Calculated properties

Q: What does a dielectric-dependent hybrid with spin–orbit coupling give for a PbTiO3/KTa0.5Sb0.5O3 heterostructure, strained to PbTiO3 (001) (remark: this method failed a lab check: barrier for electrons)?
A: The CBO (KTa0.5Sb0.5O3 relative to PbTiO3) is 1.245 eV.

Task: estimate the HSE06+D3(BJ) result for Ga2SeS (No. 160) (+2% biaxial strain in the (0001) plane).
Answer: calculated energy gap 1.8 eV

Q: What does r²SCAN give for WFe2Ir (P4/mmm)?
A: The worst-axis resistivity scaling figure of merit ρ_0 × λ is 10.7 ×10⁻¹⁶ Ω m².

Q: What does RPA+ on r2SCAN's orbitals give for the scandium–vacancy pair moving on the gallium sublattice in GaAs (gallium arsenide) (3- charge state) (remark: this method missed its lab check)?
A: The activation energy for 3D migration is 2.04 eV.

Q: What does WC give for NiS2 (nickel disulfide) (No. 58) (remark: doubtful: it includes the strain energy of another functional's geometry)?
A: The enthalpy of formation is -0.3 eV atom⁻¹.
In experiments on NiS2 (Pa-3), the formation enthalpy is -131.4 kJ/mol, or -0.454 eV/atom (298 K).

Task: estimate the PBEsol result for Li3AcP2 (No. 164).
Answer: shear modulus (VRH average) 43.01 GPa, Young's modulus (Voigt–Reuss–Hill average) 102.9 GPa, Voigt-Reuss-Hill Poisson ratio ν_VRH 0.197, polycrystalline longitudinal sound velocity 4.949 km/s, speed of sound (shear waves, polycrystal) 3.042 km/s and Debye characteristic temperature from elastic data 378.3 K

Q: What does r²SCAN give for Ca2Ag2Au3 (No. 12)?
A: The small-sphere absorption in water over the 400–700 nm range is 34 μm²/μm³ and the small-sphere absorption in water over the 700–1350 nm range is 4.6 μm²/μm³.

Task: estimate the HSE06 result for La3ThW6O24 (No. 1).
Answer: atomic volume 15 A^3/atom

Q: What does LDA give for Ca6Sb5P (No. 157)?
A: The atomic volume is 29 A^3/atom.

Q: What does r2SCAN with HSE06 band edges give for Al on Si's site in hexagonal WSi2 (P6222) (remark: Its formation energy is below zero at every Fermi level, so either the crystal takes up this defect in bulk, or a competing phase that would limit it isn't listed)?
A: The trap level E_t − E_v (0/-) is 0.00 eV and the trap depth E_c − E_t (0/-) is 0.44 eV.

Q: What does r2SCAN+U+rVV10 give for rhombohedral chromium tribromide?
A: The effective density of states at the valence band edge at 300 K is 6.2e+20 per cm³, the energy offset ΔE to the next same-spin valence band is 0.00 eV and the absolute VBM↑–VBM↓ separation is 0.22 eV.

Task: estimate the r²SCAN result for BaZn2Si2 (No. 139).
Answer: coefficient of thermal expansion (CTE) in the a direction at 300 K 18.2 ×10⁻⁶ K⁻¹, thermal expansion coefficient along the b axis at 300 K 18.2 ×10⁻⁶ K⁻¹ and α_c(300 K) 9.9 ×10⁻⁶ K⁻¹

Task: estimate the SCAN result for Rh3Ni3Ag2Al8 (No. 123) (on the lattice of Rh3Ni3Cu2Al8).
Answer: DOS near E_F (about ±0.4 eV) 0.373 states/eV per atom

Q: What does r2SCAN+rVV10 give for amorphous Ti84Zr16 oxide (remark: a learned potential made the glass)?
A: The density d is 4.28 g/cm^3.

Q: What does r²SCAN give for TiRh5As (No. 123)?
A: The 3d orbital population per Ti atom (occupied states) is 2.7, the centre of gravity of the occupied Ti 3d states with respect to the Fermi energy is -2.26 eV, the 4d orbital population per Rh atom (occupied states) is 8.2, the centre of gravity of the occupied Rh 4d states with respect to the Fermi energy is -2.64 eV, the 4s orbital population per As atom (occupied states) is 1.5 and the centre of gravity of the occupied As 4s states with respect to the Fermi energy is -12.51 eV.

Q: What does r2SCAN+rVV10 give for HfNF (No. 59)?
A: The enthalpy of formation is -2.8 eV atom⁻¹.

Task: estimate the r2SCAN with spin–orbit coupling result for conduction-band electrons in Ba3Sc2O5Se (No. 123).
Answer: peak relaxation-time-normalized power factor at 300 K 4.5 ×10¹⁰ W/(m K² s), peak relaxation-time-normalized power factor at 600 K 14 ×10¹⁰ W/(m K² s) and peak relaxation-time-normalized power factor at 900 K 23 ×10¹⁰ W/(m K² s)

Task: estimate the r²SCAN result for Ta2Mn3Ru (P63/mmc).
Answer: d(log moment)/d(log volume) 2.22 and bulk modulus under hydrostatic loading 176 GPa

Task: estimate the r²SCAN result for a (001)-oriented surface of HfTi2Mn (No. 71) (outermost layer Ti, subsurface HfMn).
Answer: isotropic surface stress f (tensile positive) 1.0 N/m

Task: estimate the r2SCAN+rVV10 result for Bi2O2Se(103) (I4/mmm) deposited on ZnTe(110) (F-43m).
Answer: work of separation 0.54 J/m² and d_min (film–substrate) 1.94 Å

Q: What does r²SCAN give for PuPd2Si2 (No. 139)?
A: The imaginary part of the interband dielectric function at 3 eV is 7.9 and the imaginary part of the interband dielectric function at 5 eV is 8.0.

Q: What does LDA give for GeAs4STe6 (No. 164) (remark: doubtful: it includes the strain energy of another functional's geometry)?
A: The enthalpy of formation is 0.0 eV atom⁻¹.

Task: estimate the r2SCAN+rVV10 result for Ba3Au4Bi2 (No. 12).
Answer: unscreened intraband plasma energy 2.85 eV, smallest principal Drude plasma energy ħω_p 0.68 eV, ħω of the lowest plasmon 9.97 eV, fraction of incident sunlight absorbed by an opaque specimen 55 %, fraction of daylight transmitted by a 10-nm-thick film 27 % and energy width ΔE of the hyperbolic window 0.26 eV

Task: estimate the r²SCAN result for TiIrPtZn (No. 119) (remark: metallic, and in good metals electrons carry most of the heat).
Answer: electronic thermal conductivity from the Wiedemann–Franz law at 300 K 73 W m-1 K-1, B/G 2.40, v_l 4.98 km/s, transverse speed of sound 2.58 km/s, v_m 2.88 km/s, T_Debye 353 K and κ_ph,min 0.95 W m-1 K-1

Task: estimate the r2SCAN+U result for MnAl2O4 (manganese aluminate) (No. 74).
Answer: second-order elastic constant C44 133 GPa, second-order elastic constant C55 116 GPa and second-order elastic constant C66 75.6 GPa

Task: estimate the PBEsol+DMFT result for FePt6Pd (P4/mmm).
Answer: largest persistent d-electron local moment in the paramagnet 2.932 μB and instantaneous d-shell moment (maximum over sites) 3.076 μB

Task: estimate the SevenNet-l3i5 (machine-learned potential) result for ScGa2AlN4 (I-4).
Answer: atomic volume 12 A^3/atom

Q: What does r²SCAN give for Ta3MoCr8 (P3m1)?
A: The Drude plasma frequency is 2.82 eV, the v_F,rms is 2.07 ×10⁵ m/s, the product of resistivity and mean free path is 13.6 ×10⁻¹⁶ Ω m², the plasma frequency along the direction where it is lowest is 2.79 eV, the plasma frequency along the direction where it is highest is 2.87 eV and the resistivity–mean free path product along the best axis is 12.6 ×10⁻¹⁶ Ω m².

Task: estimate the r2SCAN+U result for Li2CaMnCl6 (R3).
Answer: formation energy relative to the convex hull 22 meV/atom and ρ_calc 2.44 g/cm^3

Q: What does a dielectric-dependent hybrid with spin–orbit coupling give for an AgNbO3/KTaO3 heterostructure, strained to KTaO3 (001) (remark: this method failed a lab check: barrier for electrons)?
A: The CBO (KTaO3 relative to AgNbO3) is 0.671 eV.

Task: estimate the r2SCAN+rVV10 result for Y2RhBi (P21/m).
Answer: enthalpy of formation -0.9 eV atom⁻¹

Task: estimate the PBEsol result for Mn2CoGe (No. 216) (+1.5% uniaxial strain along [001]) (remark: doubtful).
Answer: lowest q = 0 optical phonon frequency ν_opt (minus sign if imaginary) 212.4 cm^-1